DFT results

Q: What does DFT-r2SCAN give for CsNp(PO4)2 in P-3?
A: The unit cell volume is 211.4 Å³, the number of atoms in the cell is 12 and the volume per atom is 17.62 Å³.

Task: estimate the DFT-r2SCAN result for MgV₂O₆ in Fm3̄m.
Answer: cell volume (Z = 4) 396.8 Å³

Task: estimate the r2SCAN+rVV10 result for MoO₃ in P2₁/m.
Answer: cell volume V 217.4 Å³, number of formula units Z 4 and volume per atom 13.59 Å³

Q: What does r2SCAN+rVV10 give for Sc₂PtNiZn₄ in Amm2?
A: The volume of the conventional unit cell (Z = 2) is 254.0 Å³.

Q: What does DFT-r2SCAN give for Ce₂NpHfN₄ in P2/m?
A: The unit cell volume (Z = 1) is 116.2 Å³.

Q: What does DFT-r2SCAN give for NiPt₂P₆ in Pbca?
A: The unit cell volume is 540.0 Å³ and the number of atoms in the cell is 36.

Q: What does PET-OMat-S (machine-learned potential) give for Cu₂MnHfS₄ in I4̄2m?
A: The cell volume is 325.3 Å³ and the number of formula units Z is 2.

Task: estimate the DFT-PBEsol result for Pr₃InO in Pm3̄m.
Answer: cell volume (Z = 1) 112.8 Å³

Task: estimate the r2SCAN+U result for Co₂PaO₆ in P3̄1m.
Answer: unit cell volume 96.39 Å³ and number of formula units Z 1

Q: What does PET-MAD-S 1.6 (machine-learned potential) give for BaAu₃Ge in P4/nmm?
A: The conventional cell volume (10 atoms) is 236.1 Å³.

Q: What does DFT-r2SCAN give for YGa₂ in P6/mmm?
A: The unit cell volume (Z = 1) is 62.46 Å³ and the volume per atom is 20.82 Å³.

Task: estimate the r2SCAN+rVV10 result for CoTa₂S₅ in Cmcm.
Answer: unit-cell volume 627.8 Å³ and number of atoms in the cell 32

Q: What does DFT-HSE06 give for MgAuZn2Se4 in I-42m?
A: The cell volume (Z = 2) is 391.8 Å³.

Q: What does PET-OMat-S (machine-learned potential) give for WC-type WN?
A: The volume of the conventional unit cell (2 atoms) is 20.73 Å³.

Task: estimate the r2SCAN+rVV10 result for In₂TeS₅ in P1.
Answer: unit cell volume 203.9 Å³, number of atoms in the cell 8 and volume per atom 25.49 Å³

Q: What does DFT-r2SCAN give for MgHf3Zr4N8 in R-3m?
A: The conventional cell volume (hexagonal axes) is 561.1 Å³, the number of formula units Z is 3 and the volume per atom is 11.69 Å³.

Task: estimate the DFT-r2SCAN result for Sc₅Ta₅Os₆Pt₂ in P4mm.
Answer: unit cell volume (Z = 1) 299.7 Å³

Task: estimate the AM05 result for L12 Mn₃Ir in Pm3̄m.
Answer: cell volume (Z = 1) 47.04 Å³

Task: estimate the vdW-DF-cx result for CsK2HSe2O8 in Cm.
Answer: unit cell volume 469.4 Å³, number of atoms in the cell 28 and volume per atom 16.76 Å³

Task: estimate the DFT-PBEsol result for Pt₃AuAg in P1̄.
Answer: cell volume (Z = 2) 156.6 Å³

Q: What does DFT-r2SCAN give for GaAlNAs in Pmn2₁?
A: The volume of the unit cell is 124.8 Å³ and the number of atoms in the cell is 8.

Q: What does r2SCAN+D3(BJ)-ATM give for InGa₃N₄ in R3m?
A: The cell volume V (hexagonal axes) is 295.4 Å³ and the number of formula units Z is 3.

Q: What does DFT-r2SCAN give for Cs2NaLiZn2O4 in Cm?
A: The unit cell volume is 326.7 Å³, the number of formula units Z is 2 and the volume per atom is 16.33 Å³.

Task: estimate the DFT-r2SCAN result for Ca2RhSi2 in C2/m.
Answer: unit cell volume (Z = 4) 411.2 Å³